First-principles data

SnGeTe4 in P-42c by PBEsol -> cell volume V (12 atoms) 409.8 Å³, volume per atom 34.15 Å³
Pb4SnSe3Te2 in R3m by PBEsol -> cell volume V (hexagonal axes, Z = 3) 896.6 Å³, volume per atom 29.89 Å³
SrZnAl2S5 in Pna21 by r2SCAN -> cell volume V 886.3 Å³, number of atoms in the cell 36
Hf3Sn in Pm-3n by OFR2 -> cell volume V (Z = 2) 168.6 Å³
Tl2TeI6 in P21/c by r2SCAN -> cell volume V 763.2 Å³, number of atoms in the cell 18
Mg3Y2Mn in P4/mmm by r2SCAN (remark: doubtful: it relaxed to a cell whose proportions differ from the given one's by over 8%) -> cell volume V (Z = 1) 148.2 Å³
Ru3Te5 in Cmc21 by r²SCAN+rVV10 -> cell volume V (160 atoms) 3562 Å³
LiF2 in P-1 by PBEsol -> cell volume V (Z = 2) 66.78 Å³, volume per atom 11.13 Å³
Ni in Fm-3m by PBE -> cell volume V 43.50 Å³, number of atoms in the cell 4, volume per atom 10.87 Å³
Ti2SiCrC4 in P3m1 by PBEsol -> cell volume V (Z = 1) 92.90 Å³
Ga4SnS7 in Pc by SCAN -> cell volume V 559.0 Å³, number of formula units Z 2
Sn2CSiO8 in Cmmm by PBE -> cell volume V 282.6 Å³, number of atoms in the cell 24, volume per atom 11.77 Å³
LiHg2InS4 in I-42m by HSE06 -> cell volume V 389.4 Å³, number of formula units Z 2
LiAlO2 in C2/m by r2SCAN -> cell volume V 123.5 Å³, number of atoms in the cell 16
Sn2GeBr6 in P-31m by vdW-DF2 -> cell volume V (9 atoms) 329.4 Å³
In3Al2GaSb6 in P31m by LDA -> cell volume V (12 atoms) 370.3 Å³, volume per atom 30.86 Å³
Ba3La3As2PSe3 in Cm by PBEsol -> cell volume V (Z = 2) 753.5 Å³, volume per atom 31.40 Å³
high-temperature BaSiO3 by CHGNet 0.3.0 (machine-learned potential) -> cell volume V (Z = 4) 336.0 Å³, volume per atom 16.80 Å³
pyrite-type GeN2 by N12 -> cell volume V (12 atoms) 100.6 Å³
YPtP in P-6m2 by TM -> cell volume V 55.78 Å³, number of atoms in the cell 3, volume per atom 18.59 Å³
RbMgCuTe2 in I-4m2 by r2SCAN -> cell volume V 301.1 Å³, number of formula units Z 2, volume per atom 30.11 Å³
Au5Zn4Ge in P4/mmm by HISS -> cell volume V (10 atoms) 162.1 Å³, volume per atom 16.21 Å³
Ba2MgSb2 in Cmc21 by r2SCAN -> cell volume V 775.7 Å³, number of atoms in the cell 20, volume per atom 38.79 Å³
TaCo5 in Cmmm by r²SCAN+rVV10 -> cell volume V (Z = 2) 138.5 Å³, volume per atom 11.54 Å³